Crystal, Symmetry, System, Method, γ [mJ/(mol K²)]
RuPtAl2, "P4/mmm, #123", -, PBEsol+DMFT, 1.508
Ti4S6TeSe, Cm, -, PBEsol+DMFT, 4.88
VWAsP, Pmn21, "(010) surface, 5.7 Å film", PBEsol+DMFT, 9.604
TiCr2AlC2, P63/mmc, -, PBEsol+DMFT, 17.208
V5W2Cr, I4/mmm, at 6 GPa, PBEsol+DMFT, 26.552
Ta4Cr3, "P6/mmm, #191", +1.2% uniaxial strain along [0001], PBEsol+DMFT, 14.560
VSnTeS2Se, "Cm, #8", on the lattice of NbSnTeS2Se, PBEsol+DMFT, 42.810
AgCrRh2, "P4/mmm, #123", -, PBEsol+DMFT, 15.024